Formula & Space group & Case & Method & Remark & Result & expt. \\
\hline
fcc Al(100) contact to tetragonal ZrO$_{2}$(001) & - & - & r2SCAN+rVV10 with HSE06 band edges & this method failed a lab check: a barrier's change between two metals on one substrate & electron barrier 0.669 eV; hole barrier 5.02 eV & Al on ZrO2: Schottky barrier for electrons = 1.6 eV (film, internal photoemission) \\
film of Cr on In$_{2}$AsP(001) & - & - & r²SCAN & - & interface energy 1.10 J/m² & - \\
Sc2In2AlN5 & R3m & - & HSE06 & without LO-TO splitting & highest zone-center phonon 698 cm⁻¹ & - \\
Rb2NbI6 & C2/m & - & r2SCAN+rVV10 & - & energy above hull 0.0 meV/atom; cohesive energy 3.01 eV/atom; density 4.67 g/cm³; formation energy with spin-orbit coupling -1.087 eV/atom & - \\
Ag$_{2}$Al$_{2}$SeS$_{3}$ & C2, #5 & Sr-for-Ag substitution (Sr$_{Ag}$) & HSE06 & - & transition level above valence band (+1/0) 2.86 eV; transition level below conduction band (+1/0) 0.05 eV & - \\
scheelite-type ZrGeO$_{4}$ & - & - & r2SCAN with the gap of HSE06, with independent particles & - & highest principal long-wave refractive index 2.04; energy of the single oscillator that stands for its dispersion 10.5 eV & - \\
PrAgSb$_{2}$ & P4/nmm, #129 & - & r²SCAN & 4f moments left out & magnetic moment 0.00 μB per atom & - \\
CsTlSiF$_{6}$ & P312, #149 & - & r²SCAN & - & energy above hull 65 meV/atom; cohesive energy 4.50 eV/atom; density 4.28 g/cm³; formation energy with spin-orbit coupling -3.064 eV/atom & - \\
Mg$_{4}$Sn$_{5}$ & I4/mmm, #139 & - & r²SCAN & - & resistivity times mean free path along worst axis 12.5 ×10⁻¹⁶ Ω m² & - \\
Li$_{5}$AmO$_{5}$ & C2/m, #12 & - & r²SCAN & - & nearest neighbours (Li–O) 1.93 Å; nearest neighbours (Am–O) 2.07 Å & - \\
Ti$_{2}$CuN & Cmcm, #63 & - & r²SCAN & - & elastic constant (C11) 339 GPa; elastic constant (C12) 101 GPa; elastic constant (C13) 103 GPa; elastic constant (C22) 296 GPa; elastic constant (C23) 114 GPa; elastic constant (C33) 373 GPa & - \\
ullmannite-type IrSbSe & - & - & r²SCAN & - & calculated least direct gap slope with log volume -1.17 eV; hydrostatic bulk modulus 142 GPa & - \\